Calculated properties

* ordered W0.5Mo0.5Ge0.25Si1.75 [P4mm, no. 99]: r2SCAN volume of the unit cell 163.3 Å³, number of atoms in the cell 12, volume per atom 13.61 Å³